First-principles data

1. AlSbSe [Cm, monoclinic]: r2SCAN+rVV10 unit-cell volume 354.8 Å³, number of formula units Z 4
2. ScCoRhSi₂ [I-4m2, tetragonal]: rSCAN cell volume V (10 atoms) 144.6 Å³
3. PbFCl-type strontium fluorochloride: optB86b-vdW unit-cell volume (6 atoms) 117.6 Å³
4. titanium aluminide [Pnma, orthorhombic]: BEEF-vdW unit cell volume (8 atoms) 129.4 Å³
5. Cs₂RbMn₃Cl₉ [R-3m, rhombohedral]: r2SCAN+U+rVV10 cell volume (hexagonal axes) 1210 Å³, number of atoms in the cell 45, volume per atom 26.90 Å³
6. PuOs₂ [Fd-3m, cubic]: GGA-PBEsol unit-cell volume (24 atoms) 416.8 Å³
7. ThSb2 [P4/nmm]: GGA-PBEsol unit cell volume (Z = 2) 171.5 Å³, volume per atom 28.59 Å³
8. Ga2PAs [F-43m]: revPBE+D3 cell volume V (64 atoms) 1416 Å³, volume per atom 22.13 Å³
9. marcasite-type OsP2 [Pnnm]: LAK cell volume V (6 atoms) 90.00 Å³, volume per atom 15.00 Å³
10. TeCrO₆ [Pm, monoclinic]: PET-OMAD-S+D3(BJ) (machine-learned potential) unit-cell volume (Z = 1) 115.5 Å³, volume per atom 14.44 Å³
11. Hg2SeTe [P3m1]: HISS+SOC volume of the conventional unit cell (12 atoms) 376.5 Å³
12. BeB₂Se₄ [I-4, tetragonal]: r²SCAN unit-cell volume 238.8 Å³, number of formula units Z 2, volume per atom 17.06 Å³
13. Hg₇Cu [Fmmm, orthorhombic]: LDA cell volume V (32 atoms) 663.7 Å³
14. La2Ni3PdAs4 [C222]: PET-OMat-S (machine-learned potential) cell volume V 361.3 Å³, number of atoms in the cell 20
15. zinc germanate [I-42d, tetragonal]: HSEsol unit cell volume (Z = 4) 331.0 Å³
16. CsPbHoBr6 [P312]: r2SCAN+rVV10 volume of the unit cell (9 atoms) 371.0 Å³, volume per atom 41.22 Å³
17. BaSr2SnN [P4/mmm]: HSE volume of the unit cell 152.4 Å³, number of formula units Z 1
18. AgCu₄PtSn₂ [Pmm2, orthorhombic]: PET-OMat-S (machine-learned potential) unit cell volume (Z = 1) 125.1 Å³, volume per atom 15.64 Å³
19. Cu₂Al₂Te₃Se [C2, monoclinic]: HSE06+D3 volume of the unit cell (16 atoms) 397.8 Å³
20. rutile germanium dioxide [P4₂/mnm, tetragonal]: GGA-PBEsol unit-cell volume 56.91 Å³, number of formula units Z 2
21. Ti₂Zn₃Si [Cmmm, orthorhombic]: r²SCAN unit cell volume 174.8 Å³, number of atoms in the cell 12
22. ScPt₂Sn [I4/mmm, tetragonal]: GGA-PBEsol unit cell volume 139.2 Å³, number of formula units Z 2, volume per atom 17.40 Å³
23. CuInBr₄ [C2/m, monoclinic]: PET-MAD-S 1.6+D3(BJ) (machine-learned potential) unit cell volume 316.4 Å³, number of atoms in the cell 12
24. Fe₂WO₆ [Pbcn, orthorhombic]: r²SCAN volume of the conventional unit cell 377.6 Å³, number of atoms in the cell 36
25. VSn₄S₆Se₄ [P3m1, trigonal]: HSE06+D3(BJ) unit cell volume 328.0 Å³, number of atoms in the cell 15
26. MgCd2Hg2Se5 [I-4m2]: WC cell volume V (20 atoms) 575.5 Å³
27. Zr₃TiC₄ [R-3m, rhombohedral]: r²SCAN unit cell volume (hexagonal axes, 24 atoms) 296.6 Å³
28. rock-salt SrO [Fm-3m]: rev-vdW-DF2 volume of the conventional unit cell (8 atoms) 137.8 Å³
29. CaNiGeSi₂ [I4mm, tetragonal]: HISS volume of the unit cell 163.4 Å³, number of atoms in the cell 10, volume per atom 16.34 Å³
30. C₁₂H₃₂CuLi₂O₁₈ [P1, triclinic]: r2SCAN+rVV10 cell volume 514.1 Å³, number of atoms in the cell 65
31. Tl₃BiI₆ [P2₁/c, monoclinic]: r2SCAN+rVV10 unit-cell volume (40 atoms) 1588 Å³
32. cobalt monoboride [Pnma, orthorhombic]: r²SCAN volume of the unit cell (Z = 4) 60.52 Å³, volume per atom 7.565 Å³